| Crystal | Symmetry | Method | Remark | Result |
|---|---|---|---|---|
| YRu2Si2 | I4/mmm | DFT (r2SCAN) | metallic, and in good metals electrons carry most of the heat | Wiedemann–Franz estimate of κ_e at T = 300 K 48 W m-1 K-1; K/G 1.82; longitudinal sound velocity 6.31 km s⁻¹; sound velocity v_T (shear mode) 3.55 km s⁻¹; average sound velocity 3.95 km s⁻¹; θ_Debye 462 K; κ_min 1.1 W m-1 K-1 |
| Pd2Sb | I4/mmm, No. 139 | DFT (r2SCAN) | - | bulk modulus 140 GPa |
| FeSb3 skutterudite | - | DFT (r2SCAN) | - | C11 159 GPa; C12 27.7 GPa; C44 42.8 GPa |
| C9H25NOPbSi2 | P-1, No. 2 | r2SCAN+rVV10 | - | ΔE(VB1–VB2) 0.01 eV |